Task: estimate the r²SCAN result for Pt2Te (space group P63/mmc).
Answer: energy above the convex hull 65 meV/atom, energy of cohesion 4.73 eV atom⁻¹, electronic density of states at the Fermi level N(E$_{F}$) 0.50 per eV per atom, band-structure Sommerfeld coefficient γ$_{band}$ 3.51 mJ/(mol K²), crystallographic density D$_{x}$ 14.65 g/cm³ and SOC-corrected formation energy -0.140 eV atom⁻¹

Q: What does r²SCAN give for LaPt3 (space group R-3m)?
A: The energy above the convex hull is 8 meV/atom, the energy of cohesion is 6.26 eV atom⁻¹, the electronic density of states at the Fermi level N(E$_{F}$) is 0.80 per eV per atom, the band-structure Sommerfeld coefficient γ$_{band}$ is 7.52 mJ/(mol K²), the crystallographic density D$_{x}$ is 15.55 g/cm³ and the SOC-corrected formation energy is -0.987 eV atom⁻¹.

Task: estimate the r²SCAN result for Ac2Al2Ge (space group Cmcm).
Answer: energy above the convex hull 17 meV/atom, energy of cohesion 4.25 eV atom⁻¹, electronic density of states at the Fermi level N(E$_{F}$) 0.45 per eV per atom, band-structure Sommerfeld coefficient γ$_{band}$ 5.25 mJ/(mol K²), crystallographic density D$_{x}$ 6.78 g/cm³ and SOC-corrected formation energy -0.633 eV atom⁻¹

Task: estimate the r²SCAN+rVV10 result for CuPt-ordered InGaAs2 (space group R3m).
Answer: heat capacity C$_{v}$ at 50 K 32.4 J/(mol K), heat capacity C$_{v}$ at 100 K 63.6 J/(mol K), heat capacity C$_{v}$ at 200 K 87.6 J/(mol K), heat capacity C$_{v}$ at 298 K 94.0 J/(mol K), heat capacity C$_{v}$ at 600 K 98.4 J/(mol K) and heat capacity C$_{v}$ at 1000 K 99.2 J/(mol K)

Task: estimate the r²SCAN result for hexagonal Sc$_{2}$FeAl$_{3}$ (space group P6$_{3}$/mmc).
Answer: energy above the convex hull 0.0 meV/atom, energy of cohesion 4.38 eV atom⁻¹, electronic density of states at the Fermi level N(E$_{F}$) 0.69 per eV per atom, band-structure Sommerfeld coefficient γ$_{band}$ 9.84 mJ/(mol K²) and crystallographic density D$_{x}$ 3.67 g/cm³

Task: estimate the r²SCAN result for orthorhombic Ca$_{3}$GaGe$_{2}$ (space group Pnma).
Answer: energy above the convex hull 62 meV/atom, energy of cohesion 3.47 eV atom⁻¹, electronic density of states at the Fermi level N(E$_{F}$) 0.51 per eV per atom, band-structure Sommerfeld coefficient γ$_{band}$ 7.20 mJ/(mol K²) and crystallographic density D$_{x}$ 3.63 g/cm³

Q: What does r²SCAN+DMFT at 600 K with a fixed double counting give for orthorhombic TiP$_{2}$ (space group Pnma)?
A: The share of the density of states projected onto magnetic ions at the poorer gap edge in dynamical mean-field theory (0 if there is no gap or a wide band sets it) is 0.00 % and the electronic heat capacity coefficient by DMFT is 1.2 mJ/(mol K²).

Q: What does r²SCAN, harmonic, at constant volume give for L12 Ni$_{3}$Si (element: Ni)?
A: The harmonic heat capacity at 298 K by r2SCAN is 89.2 J/(mol K).

Q: What does r²SCAN give for Sc2NbAlB8 (space group P6/mmm)?
A: The energy above the convex hull is 44 meV/atom, the energy of cohesion is 6.34 eV atom⁻¹, the electronic density of states at the Fermi level N(E$_{F}$) is 0.18 per eV per atom, the band-structure Sommerfeld coefficient γ$_{band}$ is 5.0 mJ/(mol K²) and the crystallographic density D$_{x}$ is 4.38 g/cm³.

Task: estimate the r²SCAN result for orthorhombic Ba$_{2}$Pd$_{6}$BiP (space group Pmmn).
Answer: energy above the convex hull 32 meV/atom, energy of cohesion 4.11 eV atom⁻¹, electronic density of states at the Fermi level N(E$_{F}$) 0.45 per eV per atom, band-structure Sommerfeld coefficient γ$_{band}$ 10.7 mJ/(mol K²), crystallographic density D$_{x}$ 8.48 g/cm³ and SOC-corrected formation energy -0.664 eV atom⁻¹

Task: estimate the r²SCAN result for orthorhombic Li$_{8}$Pr$_{7}$Ge$_{10}$ (space group Cmmm).
Answer: energy above the convex hull 0.0 meV/atom, electronic density of states at the Fermi level N(E$_{F}$) 0.14 per eV per atom, band-structure Sommerfeld coefficient γ$_{band}$ 8.2 mJ/(mol K²) and crystallographic density D$_{x}$ 5.63 g/cm³

Q: What does PBEsol give for tetragonal In$_{3}$As$_{2}$N (space group I$\bar{4}$m2)?
A: The lowest ω$_{opt}$(Γ) (< 0 if imaginary) is 39.33 1/cm, the mean linear expansion coefficient α at 300 K is 5.285 ppm/°C, the Grüneisen γ(300 K) is 0.696, the Cp (300 K) is 138.12 J/(mol K) and the absolute entropy at 298.15 K is 209.76 J/(mol K).

Task: estimate the r²SCAN result for orthorhombic Sc$_{6}$RhAu$_{5}$ (space group Cmmm).
Answer: energy above the convex hull 24 meV/atom, energy of cohesion 4.77 eV atom⁻¹, electronic density of states at the Fermi level N(E$_{F}$) 0.60 per eV per atom, band-structure Sommerfeld coefficient γ$_{band}$ 16.8 mJ/(mol K²), crystallographic density D$_{x}$ 9.91 g/cm³ and SOC-corrected formation energy -0.904 eV atom⁻¹

Task: estimate the r²SCAN+U, harmonic, at constant volume result for trigonal AlVO$_{4}$ (space group P3$_{1}$21) (element: V).
Answer: phonon heat capacity at 298 K in the harmonic approximation (r2SCAN+U) 100.8 J/(mol K)

Q: What does PBEsol+DMFT give for orthorhombic TiRuCoCu (space group Pmmm)?
A: The γ$_{el}$ is 24.196 mJ/(mol K²).

Q: What does r²SCAN+rVV10 give for AlCl3 (space group C2/m, no. 12)?
A: The phonon entropy at 50 K is 8.8 J/(mol K), the phonon entropy at 100 K is 30.4 J/(mol K), the phonon entropy at 200 K is 74.4 J/(mol K), the phonon entropy at 298 K is 107.6 J/(mol K), the phonon entropy at 600 K is 173.2 J/(mol K) and the phonon entropy at 1000 K is 223.2 J/(mol K).
Measurements on it find a standard entropy of 109.3 J/(mol K) (298.15 K).

Q: What does PBEsol+DMFT give for L12 VPt$_{3}$ (under an applied pressure of 6 GPa)?
A: The γ$_{el}$ is 38.460 mJ/(mol K²).

Q: What does r²SCAN+rVV10 give for hexagonal SrPtBi (space group P$\bar{6}$m2)?
A: The energy above the convex hull is 42 meV/atom, the energy of cohesion is 4.36 eV atom⁻¹, the electronic density of states at the Fermi level N(E$_{F}$) is 0.44 per eV per atom, the band-structure Sommerfeld coefficient γ$_{band}$ is 3.09 mJ/(mol K²), the crystallographic density D$_{x}$ is 9.89 g/cm³ and the SOC-corrected formation energy is -0.771 eV atom⁻¹.

Task: estimate the r²SCAN result for Nb2GeC MAX phase (space group P63/mmc).
Answer: energy above the convex hull 0.0 meV/atom, energy of cohesion 6.69 eV atom⁻¹, electronic density of states at the Fermi level N(E$_{F}$) 0.33 per eV per atom, band-structure Sommerfeld coefficient γ$_{band}$ 3.08 mJ/(mol K²) and crystallographic density D$_{x}$ 7.82 g/cm³
When Nb2GeC (P63/mmc) is measured, the density is 7.7 g/cm³ (theoretical density from lattice parameters).

Task: estimate the PBEsol result for zinc-blende MgSe (space group F$\bar{4}$3m) (under an applied pressure of 1 GPa).
Answer: mean linear expansion coefficient α at 300 K 3.208 ppm/°C, Grüneisen γ(300 K) 0.339, Cp (300 K) 45.82 J/(mol K) and absolute entropy at 298.15 K 66.00 J/(mol K)
Experimentally, MgSe (phase not stated) at ambient pressure has a standard entropy of 62.8 J/(mol K) (298 K). Experimentally, MgSe (rock salt, Fm-3m) at ambient pressure has a heat capacity of 47.98 J/(mol K) (298 K).

Q: What does a learned potential, harmonic, at constant volume, without any electrons' part, on a structure that the potential relaxed and DFT didn't give for tetragonal CaSiP$_{2}$ (space group P4$_{1}$2$_{1}$2)?
A: The MLIP harmonic C$_{V}$(298 K) is 85.2 J/(mol K).

Q: What does r²SCAN give for HfZr4Fe5 (space group P4/mmm)?
A: The energy above the convex hull is 118 meV/atom, the energy of cohesion is 5.29 eV atom⁻¹, the electronic density of states at the Fermi level N(E$_{F}$) is 0.41 per eV per atom, the band-structure Sommerfeld coefficient γ$_{band}$ is 9.7 mJ/(mol K²), the crystallographic density D$_{x}$ is 8.55 g/cm³ and the SOC-corrected formation energy is -0.053 eV atom⁻¹.

Task: estimate the r²SCAN result for trigonal HfNiPdAl (space group P$\bar{3}$m1).
Answer: energy above the convex hull 14 meV/atom, energy of cohesion 5.41 eV atom⁻¹, electronic density of states at the Fermi level N(E$_{F}$) 0.55 per eV per atom, band-structure Sommerfeld coefficient γ$_{band}$ 5.20 mJ/(mol K²), crystallographic density D$_{x}$ 9.90 g/cm³ and SOC-corrected formation energy -0.739 eV atom⁻¹

Q: What does r²SCAN+rVV10 give for tetragonal Ba$_{4}$Bi$_{2}$O (space group I4mm)?
A: The phonon entropy at 50 K is 77.0 J/(mol K), the phonon entropy at 100 K is 165.9 J/(mol K), the phonon entropy at 200 K is 274.4 J/(mol K), the phonon entropy at 298 K is 341.6 J/(mol K), the phonon entropy at 600 K is 461.3 J/(mol K) and the phonon entropy at 1000 K is 550.2 J/(mol K).